Calculated properties

According to MACE-MPA-0 (machine-learned potential), NaCoF₃ (space group Cmcm) has a unit cell volume of 248.6 Å³ and a number of atoms in the cell of 20. At the PET-OMat-S (machine-learned potential) level, PtTe (space group R3̄m) shows a unit cell volume (hexagonal axes, 12 atoms) of 286.4 Å³. According to DFT (LDA), Sr₂AuP (space group Fm3̄m) has a unit cell volume of 390.7 Å³ and a number of atoms in the cell of 16. According to DFT-HSE06, Fe2SiO4 (space group I-42d) has a conventional cell volume of 333.8 Å³, a number of formula units Z of 4 and a volume per atom of 11.92 Å³. According to vdW-DF3-opt2, Ti4NiAg (space group P4/mmm) has a cell volume (6 atoms) of 93.64 Å³. At the PET-OMat-S (machine-learned potential) level, HfNiSi₃ (space group Cmmm) shows a unit cell volume of 297.7 Å³ and a number of atoms in the cell of 20. According to r2SCAN+U, Ba₃VO₅ (space group I4/mcm) has a cell volume (Z = 4) of 628.2 Å³. According to r2SCAN+rVV10, CaBiI (space group P2₁/m) has a unit cell volume (6 atoms) of 195.0 Å³. According to PET-OMAD-S (machine-learned potential), RuRh3Ga4 (space group P4/mmm) has a volume of the unit cell (8 atoms) of 106.7 Å³. At the DFT-r2SCAN level, Sc5Zr3 (space group Pmn21) shows a conventional cell volume of 386.9 Å³ and a number of atoms in the cell of 16. At the MS2 level, calcite-type GaBO₃ shows a conventional cell volume (hexagonal axes, Z = 6) of 258.0 Å³. At the MACE-MPA-0 (machine-learned potential) level, CrAu₅ (space group Cmmm) shows a unit cell volume (Z = 2) of 213.2 Å³ and a volume per atom of 17.77 Å³.